* Lu₂TiO₅ [Cmcm, orthorhombic]: r²SCAN E_form -3.63 eV atom⁻¹
* Zr3PtNi2Zn3 [P-62m]: TM E_form -0.52 eV atom⁻¹
* La₂CuS₄ [P2₁/c, monoclinic]: r2SCAN+rVV10 E_form -1.92 eV atom⁻¹
* C7H14ClNO6 [P-1]: r2SCAN+rVV10 E_form -0.54 eV atom⁻¹